With DFT-HSE06, we obtain for C2P4O4S4F4 [P2/c] a calculated minimum direct energy gap of 5.10 eV and a calculated E_g (with SOC) of 4.96 eV.
With DFT-HSE06, we obtain for monoclinic ordered MgGeAs1.5P0.5 [#5] a calculated minimum direct energy gap of 1.83 eV and a calculated E_g (with SOC) of 1.78 eV.
Calculations on orthorhombic GdNi(SO4)(OH)3 [#62] with DFT-HSE06 yield a calculated minimum direct energy gap of 5.65 eV.
Calculations on SrYCuSe3 [Cmcm] with DFT-HSE06 yield a calculated minimum direct energy gap of 2.16 eV and a calculated E_g (with SOC) of 1.85 eV.
With DFT-HSE06, we obtain for hexagonal GdHS [#187] a calculated minimum direct energy gap of 3.18 eV and a calculated E_g (with SOC) of 2.49 eV.
Calculations on monoclinic CaSnSiO5 [#15] with DFT-HSE06 yield a calculated minimum direct energy gap of 5.46 eV.
With r2SCAN+U, we obtain for Ta3V(PO4)6 [P1] a calculated minimum direct energy gap of 1.79 eV and a calculated E_g (with SOC) of 1.78 eV.
Calculations on Ca7H12Cl2 [P-6] with DFT-HSE06 yield a calculated minimum direct energy gap of 5.01 eV and a calculated E_g (with SOC) of 4.82 eV.
Calculations on monoclinic V2O3F3 [#5] with DFT-HSE06 yield a calculated minimum direct energy gap of 2.78 eV.
Calculations on Cu2NiGeO4 [Fmm2] with DFT-HSE06 yield a calculated minimum direct energy gap of 0.59 eV.
With r2SCAN+rVV10, we obtain for monoclinic LaBiO2 [#11] a calculated minimum direct energy gap of 0.34 eV.
With DFT-HSE06, we obtain for NdH2I [R-3m] (remark: 4f levels left out) a calculated minimum direct energy gap of 2.66 eV, a calculated E_g (with SOC) of 2.35 eV and a calculated lowest direct bandgap including spin-orbit interaction of 2.60 eV.
Calculations on SrNiN3 [C2/m] with DFT-r2SCAN yield a calculated minimum direct energy gap of 0.59 eV.
Calculations on Ra2OsH6 [Fm-3m] with DFT-HSE06 yield a calculated minimum direct energy gap of 3.26 eV, a calculated E_g (with SOC) of 2.82 eV and a calculated lowest direct bandgap including spin-orbit interaction of 3.01 eV.
Calculations on cubic ordered Mg0.75Hg0.25S [#215] with DFT-HSE06 yield a calculated minimum direct energy gap of 2.99 eV, a ρ_calc of 3.56 g cm⁻³ and an energy relative to competing phases of 17 meV atom⁻¹.
With DFT-HSE06, we obtain for orthorhombic K3BaPr4CuSeS8 [#25] (remark: 4f levels left out) a calculated minimum direct energy gap of 0.95 eV.
With DFT-r2SCAN, we obtain for PbMgZnF6 [P-31c] a calculated minimum direct energy gap of 5.48 eV and a calculated E_g (with SOC) of 4.67 eV.
Calculations on LaAgZnAs2 [P21/m] with DFT-HSE06 yield a calculated minimum direct energy gap of 0.69 eV.
With DFT-HSE06, we obtain for WOF4 [I4] a calculated minimum direct energy gap of 6.44 eV, a calculated E_g (with SOC) of 6.17 eV and a calculated lowest direct bandgap including spin-orbit interaction of 6.37 eV.
Calculations on hexagonal Ag3Ta7O19 [#176] with DFT-HSE06 yield a calculated minimum direct energy gap of 3.51 eV and a calculated E_g (with SOC) of 3.10 eV.
Calculations on cubic BaSrAuAs [#216] with DFT-HSE06 yield a calculated minimum direct energy gap of 1.25 eV, a calculated E_g (with SOC) of 0.80 eV and a calculated lowest direct bandgap including spin-orbit interaction of 1.19 eV.
With DFT-HSE06, we obtain for triclinic GdNb2O6 [#2] a calculated minimum direct energy gap of 1.42 eV.
With DFT-HSE06, we obtain for monoclinic C12H8N2O7S [#9] a calculated minimum direct energy gap of 3.84 eV and a calculated E_g (with SOC) of 3.75 eV.
With r2SCAN+rVV10, we obtain for Cs2UO2Br4 [P21/c] a calculated minimum direct energy gap of 2.15 eV and a calculated E_g (with SOC) of 1.95 eV.
Calculations on Te2O3F3 [R-3] with DFT-HSE06 yield a calculated minimum direct energy gap of 3.87 eV, a calculated E_g (with SOC) of 3.77 eV and a calculated lowest direct bandgap including spin-orbit interaction of 3.86 eV.
Calculations on Sr2Cu3O5 [Immm] with DFT-HSE06 yield a calculated minimum direct energy gap of 2.91 eV.
With DFT-r2SCAN, we obtain for monoclinic MgSi8N10 [#12] a calculated minimum direct energy gap of 2.63 eV.
Calculations on monoclinic AgIrF5 [#15] with DFT-HSE06 yield a calculated minimum direct energy gap of 2.23 eV.
With DFT-r2SCAN, we obtain for K2Cd(N3)4 [C2/m] a calculated minimum direct energy gap of 3.36 eV.
Calculations on triclinic NbSe2ICl [#2] with DFT-HSE06 yield a calculated minimum direct energy gap of 1.95 eV, a calculated E_g (with SOC) of 1.75 eV and a calculated lowest direct bandgap including spin-orbit interaction of 1.94 eV.
With r2SCAN+rVV10, we obtain for monoclinic NaZn2GaCl6 [#15] a calculated minimum direct energy gap of 3.65 eV.
Calculations on triclinic C14H15N3OS2 [#2] with DFT-HSE06 yield a calculated minimum direct energy gap of 3.74 eV and a calculated E_g (with SOC) of 3.74 eV.